With HSE06+D3, we obtain for HfZr2S5Te (P1, #1) a calculated lowest direct bandgap of 1.860 eV and a hole effective mass m_h* harmonically averaged over directions of 0.379 m_e. When unstrained SrIn2O4 (tunnel structure, Pnma) is measured, the band gap is 3.6 eV. Calculations on SrIn2O4 (Pnma) (+1.2% uniaxial strain along [001]) with DD-r2SCANH yield a calculated lowest direct bandgap of 4.542 eV.